Calculated properties

chalcopyrite BeSnP<sub>2</sub> was studied in r2SCAN meta-GGA, where its specific heat capacity at room temperature equals 0.433 J/(g K).

Within r2SCAN meta-GGA, Al<sub>6</sub>Ge<sub>5</sub> (space group R-3c, No. 167) is found to have a specific heat capacity at room temperature of 0.480 J/(g K).

Within r2SCAN+U, CaCrP<sub>2</sub>O<sub>7</sub> (space group P-1, No. 2) is found to have a specific heat capacity at room temperature of 0.688 J/(g K).

Ga<sub>3</sub>AlN<sub>4</sub> (space group Pm, No. 6) was studied in r2SCAN meta-GGA, where its specific heat capacity at room temperature equals 0.466 J/(g K).

Ag<sub>2</sub>Al<sub>2</sub>Se<sub>3</sub>S (space group C2, No. 5) was studied in r2SCAN meta-GGA, where its specific heat capacity at room temperature equals 0.341 J/(g K).

GeSi<sub>3</sub> (space group P-4m2, No. 115) was studied in r2SCAN meta-GGA, where its specific heat capacity at room temperature equals 0.527 J/(g K).

Within r2SCAN meta-GGA, Al1 La3 Mn1 S7 (space group P63, no. 173) is found to have a specific heat capacity at room temperature of 0.383 J/(g K).